Within G0W0 with spin-orbit coupling, Mg₅PdCd₄Si₁₀P₂₀ in I4̄ is found to have a calculated energy gap of 1.06 eV.
Within r²SCAN+rVV10, Na3La2CeS6 in C2/m is found to have an energy above hull (E_hull) of 0.0 meV/atom, an atomisation energy per atom of 5.00 eV/atom and a theoretical density of 3.77 g/cm³.
Within r2SCAN, GdYbAgS₃ in C2/m is found to have a calculated energy gap of 0.00 eV.
Pu₂SOBr₂ in P4̄m2 was studied in HSE12s, where its magnetic moment per atom equals 1.67 μ_B/atom.